First-principles data

Calculations on rhombohedral IrFe3Sc2 [R-3m] with DFT-r2SCAN yield an energy of formation of -0.48 eV per atom. Calculations on MnAl2TiO6 [R3] with r²SCAN+U yield a mean on site force constant (Mn) of 178 N/m, a mean on site force constant (Al) of 284 N/m, a mean on site force constant (Ti) of 390 N/m and a mean on site force constant (O) of 242 N/m. Calculations on MgHfNiIr [F-43m] with DFT-r2SCAN yield a states at the Fermi level of 0.52 per eV per atom. With SG4, we obtain for monoclinic Zn4Pd2La3Ca [C2] a volume of 21.9 Å³ per atom. Calculations on the (11-22) surface of UCo4B [P6/mmm] with DFT-r2SCAN yield a surface energy of 2.36 J/m². Calculations on interstitial H in PbAs2O6 [P-31m] with r²SCAN with HSE06 band edges yield a unpaired electrons (charge +1) of 0.00, a unpaired electrons (charge 0) of 1 and a unpaired electrons (charge -1) of 0.00. With DFT-r2SCAN, we obtain for rhombohedral In3PbO6 [R-3] a volume of 14.0 Å³ per atom. With DFT-r2SCAN, we obtain for tetragonal Ni2Sc5As [I4/mcm] a width of hyperbolic range of 0.00 eV and a mean interband ε2 from 800 to 2500 nm of 41. With r²SCAN+rVV10, we obtain for orthorhombic TaO2Cl (tantalum dioxychloride) [Cmcm] a hole mass (along a) of 1.0 m_e, a hole mass (along c) of 6.8 m_e and a hole mass (along b) of 12 m_e. Calculations on tetragonal ZnNb2Hf [P4/mmm] with DFT-r2SCAN yield a quadrupole coupling size (Nb) of 10.8 MHz, a highest NQR line (Nb) of 1.78 MHz, a field gradient Vzz (Zn) of -0.80 ×10²¹ V/m², a field gradient's asymmetry (Zn) of 0.00, a quadrupole coupling size (Zn) of 2.35 MHz and a highest NQR line (Zn) of 0.706 MHz. Calculations on orthorhombic W3NbS4Se4 [Imm2] (+3% strain applied along the [001] axis) with GFN1-xTB (tight binding) yield a volume of 17.9 Å³ per atom. With DFT-r2SCAN, we obtain for orthorhombic GaFe6Ti [Cmmm] a field gradient Vzz (Ti) of 3.10 ×10²¹ V/m², a field gradient's asymmetry (Ti) of 0.26, a quadrupole coupling size (Ti) of 18.5 MHz, a highest NQR line (Ti) of 3.94 MHz, a field gradient Vzz (Ga) of 1.27 ×10²¹ V/m² and a field gradient's asymmetry (Ga) of 0.29. With DFT-r2SCAN, we obtain for monoclinic Ga2NiLa8 [C2/m] a unscreened plasma energy of free electrons of 2.19 eV, a least unscreened plasma energy over polarisations of 1.87 eV, a lowest plasmon of 10.64 eV, a plasmonic quality −ε1/ε2 at 633 nm of 0.28, a sunlight absorbed by an opaque piece of 35 % and a daylight through a 10 nm film of 18 %. With DFT-r2SCAN, we obtain for cubic Ag4Sr3Ba [Im-3m] an electrons per atom (filled shells, Ba 5p) of 6.0, a band centre from the Fermi level (filled shells, Ba 5p) of -14.24 eV, an electrons per atom (filled shells, Ag 4d) of 9.9 and a band centre from the Fermi level (filled shells, Ag 4d) of -4.93 eV. With r²SCAN+rVV10, we obtain for orthorhombic In2CaSe4 [Cccm] (T = 600 K) a lattice thermal conductivity (a) of 1.0 W/(m K), a lattice thermal conductivity (b) of 0.52 W/(m K) and a lattice thermal conductivity (c) of 0.50 W/(m K). Calculations on tetragonal PtRu4Sc5 [P4/mmm] with DFT-r2SCAN yield a colour CIELAB (L*) of 71, a colour CIELAB (a*) of -2, a colour CIELAB (b*) of 3 and a colour CIELAB (C*) of 4. Calculations on delta′-niobium mononitride(10-11) [P6_3/mmc] with DFT-r2SCAN yield a work function of 3.72 eV. In the lab, NbN (phase not stated) shows a work function of 3.92 eV. With r²SCAN+U, we obtain for NaPuWMoO8 [I-4] a sizes of spin moments (with spin-orbit coupling, Pu) of 4.29 μB and a net spin moment (with spin-orbit coupling) of 4.84 μB per formula unit. Calculations on triclinic Ni2MgO4 [P-1] with r²SCAN+U yield a distance to the next valence band of its spin of 0.06 eV. Calculations on rhombohedral SnBi2CaO6 [R3] (+1% strain applied along the [11-20] axis) with DFT-PBEsol yield a theoretical band gap of 2.98 eV. With DFT-r2SCAN, we obtain for orthorhombic Sn3InMg4 [Pmmm] an absorption of a small sphere in water (400 to 700 nm) of 8.5 μm²/μm³ and an absorption of a small sphere in water (700 to 1350 nm) of 3.7 μm²/μm³. With DFT-r2SCAN, we obtain for LaRh2GaSi [I4mm] a mean interband ε2 from 800 to 2500 nm of 27. Calculations on trigonal Ru3Zr2Sc [P-3m1] with DFT-r2SCAN yield an interband ε2 (3 eV) of 19 and an interband ε2 (5 eV) of 13. Calculations on rhombohedral Mg2CaSr4 [R-3m] with DFT-r2SCAN yield a resistivity times mean free path along worst axis of 30.6 ×10⁻¹⁶ Ω m². With revPBE+D3, we obtain for NaCeP2Se6 [P21/c] a spin moment of Ce of 0.98 μB. Calculations on monoclinic Cu6Mn5Ti13O4 [Cm] with DFT-r2SCAN yield a density of 6.13 g/cm³, an energy above competing phases of 8 meV/atom, a cohesive energy of 4.93 eV/atom and a states at Fermi level of 0.53 per eV per atom. With DFT-r2SCAN, we obtain for monoclinic GaZnPd2Mg [P2_1/m] an interband ε2 (3 eV) of 11 and an interband ε2 (5 eV) of 7.2. Calculations on monoclinic Hf4NiS8 [C2/m] with DFT-r2SCAN yield an energy of formation of -1.60 eV per atom. With DFT-HSE06, we obtain for orthorhombic ZnMgO2 [Pmn2_1] (-0.8% biaxial strain parallel to (001)) a theoretical band gap of 3.51 eV. Experimentally, Mg0.5Zn0.5O (alloy) has a band gap of 4.5 eV (film, metastable solid solution). Calculations on orthorhombic Mo6C2AsP [Amm2] with DFT (LDA) yield a density of states within about 0.4 eV of the Fermi level of 0.708 states/eV per atom. With DFT-r2SCAN, we obtain for tetragonal MnYSiN [P4/nmm] a mean Bader charge (Y) of 1.94 e, a mean Bader charge (Mn) of 0.13 e, a mean Bader charge (Si) of 0.11 e and a mean Bader charge (N) of -2.18 e. Calculations on monoclinic Co2Na7RbO6(001) [C2/m] (terminated by a half-occupied layer of Rb over NaO) with r²SCAN+U yield a filled surface states above valence top of 0.14 eV and a tensile surface stress averaged over directions of 0.4 N/m.